First-principles data

DFT (r2SCAN) run on orthorhombic B2O4Ra (Pbcn) finished: unit cell volume (Z = 4) = 422.5 Å³
optB88-vdW run on Li2PtGa (F-43m) finished: cell volume (16 atoms) = 226.2 Å³
DFT (r2SCAN) run on hexagonal CaGa2P2 (P63/mmc) finished: cell volume V = 209.3 Å³, number of atoms in the cell = 10, volume per atom = 20.93 Å³
r2SCAN+rVV10 run on cubic Ge2In6O9Pt (Fm-3m) finished: cell volume V = 1020 Å³, number of atoms in the cell = 72, volume per atom = 14.16 Å³
vdW-DF2 run on rhombohedral ordered Sn0.6Si0.3Ge0.1 (R3m) finished: volume of the unit cell (hexagonal axes, 30 atoms) = 981.3 Å³
DFT (r2SCAN) run on hexagonal Ge3Ir5Sr (P63/m) finished: cell volume V (54 atoms) = 885.6 Å³, volume per atom = 16.40 Å³
r2SCAN+rVV10 run on defect stannite zinc indium selenide (I-42m) finished: unit cell volume = 376.7 Å³, number of formula units Z = 2, volume per atom = 26.91 Å³
hybrid DFT (HSE06) run on orthorhombic AgAl2Cu2Pt3 (Fmmm) finished: conventional cell volume = 451.1 Å³, number of atoms in the cell = 32